Simulation summary

Formula & Symmetry & System & Method & Remark & Total magnetic moment per cell [Bohr magnetons] & Maximum atom-resolved spin moment [Bohr magnetons] \\
\hline
CrKSeTe & R3m, no. 160 & neutral vacancy on the Se sublattice, 28 atoms per supercell & r²SCAN+rVV10 & - & 23 & 3.528 \\
AlIn3Sc2N6 & Cm, no. 8 & neutral native N interstitial, 24 atoms per supercell & r²SCAN & - & 1 & 0.263 \\
antiperovskite SnBa3O & - & H dopant on an O site, 1 of 8 replaced & GAM & doubtful & 0.003 & 0.000 \\
β-trisilicon tetranitride & - & Nb dopant on a Si site, 1 of 18 replaced & r²SCAN-L & - & 1 & 0.680 \\